DFT results

Within r²SCAN+D4, the (11-20) surface of SrCuO6I in P312 (5.1 Å film) is found to have a CBM depth below vacuum of 5.50 eV. a tetragonal ordered CuIn₀.₅Al₀.₅Te₂(101) slab in I-4 (terminated by Cu over Te and Cu, from the bulk band edges) was studied in r²SCAN+rVV10, where its CBM depth below vacuum equals 3.89 eV. Within DFT-HSE06, a monoclinic CuC₄N₂H₄Cl₂(20-1) slab in C2/m (terminated by 2 H over 2 C, from the bulk band edges) is found to have a CBM depth below vacuum of 3.85 eV. Within DFT-r2SCAN, the (010) surface of scrutinyite (O₂Pb) (t_film = 14.8 Å) is found to have a CBM depth below vacuum of 7.20 eV. Within DFT-HSE06, a monoclinic S₃SbSc(001) slab in P2₁/m (terminated by 2 S over Sb, from the bulk band edges) is found to have a CBM depth below vacuum of 4.55 eV. a monoclinic K₂NiZr₂F₁₂·6H₂O(001) slab in P2₁/c (terminated by H over 2 F, from the bulk band edges) was studied in DFT-HSE06, where its CBM depth below vacuum equals 2.01 eV. Within DFT-HSE06, an orthorhombic Lu₂O₄Sr(100) slab in Pnma (terminated by a half-occupied layer of Sr over O, from the bulk band edges) is found to have a CBM depth below vacuum of -1.16 eV. a monoclinic AlCsTe₂(001) slab in C2/c (t_film = 11.9 Å) was studied in DFT-HSE06, where its CBM depth below vacuum equals 2.36 eV. Within DFT-HSE06, the (01-12) surface of BaAl2O(BO3)2 in R32 (ending in B over O, from the bulk band edges) is found to have a CBM depth below vacuum of 0.21 eV. a monoclinic ordered AgGaTe₁.₅Se₀.₅(11-1) slab in C2 (terminated by GaTe over AgTe, from the bulk band edges) was studied in DFT-HSE06, where its CBM depth below vacuum equals 4.27 eV. a trigonal ordered W₀.₅Mo₀.₅S₂(0001) slab in P-3m1 (terminated by S over Mo, S, S and W, from the bulk band edges) was studied in DFT-HSE06, where its CBM depth below vacuum equals 4.22 eV. Within DFT-r2SCAN, an orthorhombic BaGa₂O₃S(100) slab in Imm2 (terminated by Ga₂S over 2 O, from the bulk band edges) is found to have a CBM depth below vacuum of 3.17 eV. an orthorhombic La₃O₆V(221) slab in Cmc2₁ (terminated by 2 O over O and LaVO₂, from the bulk band edges) was studied in r²SCAN+U, where its CBM depth below vacuum equals 1.71 eV. Within DFT-HSE06, the (010) surface of Sr3Al2N4 in Pnna (ending in half a plane of SrAl over N, from the bulk band edges) is found to have a CBM depth below vacuum of -0.95 eV. a perovskite BaHfS₃(100) slab (terminated by 2 S over Ba, from the bulk band edges) was studied in DFT-HSE06, where its CBM depth below vacuum equals 4.69 eV. Within DFT-HSE06, the (11-23) surface of huntite-type YGa3(BO3)4 in R32 (ending in O over 2 O and B, from the bulk band edges) is found to have a CBM depth below vacuum of 1.58 eV. Within r²SCAN+rVV10, the (110) surface of AgCuIn2Te4 in I-4 (ending in CuInTe2 over Te, from the bulk band edges) is found to have a CBM depth below vacuum of 4.54 eV. a cubic HfS₂(001) slab in Fd-3m (t_film = 7.7 Å) was studied in HLE17, where its CBM depth below vacuum equals 6.07 eV. Within r²SCAN+rVV10, the (11-20) surface of MgCdSSe in P3m1 (10.4 Å film) is found to have a CBM depth below vacuum of 3.77 eV. A two-dimensional structure of orthorhombic InSbTe₃ in Pnma (1L) was studied in HISS, where its CBM depth below vacuum equals 4.04 eV. a tetragonal ordered Cd₀.₄Zn₀.₆S₀.₈Se₀.₂(100) slab in I-4m2 (t_film = 5.9 Å) was studied in DFT-HSE06, where its CBM depth below vacuum equals 3.44 eV. a rhombohedral O₁₂Sc₆W(11-20) slab in R-3 (terminated by Sc over O, O, Sc and O, from the bulk band edges) was studied in DFT-HSE06, where its CBM depth below vacuum equals 1.27 eV. a defect chalcopyrite In₂Se₄Zn(001) slab (terminated by a half-occupied layer of In over 2 Se, from the bulk band edges) was studied in DFT-HSE06, where its CBM depth below vacuum equals 4.11 eV. The (110) surface of MgSc2O4 in Fd-3m (ending in half a plane of O over half a plane of Sc, half a plane of O and MgScO2, from the bulk band edges) was studied in DFT-r2SCAN, where its CBM depth below vacuum equals 2.18 eV.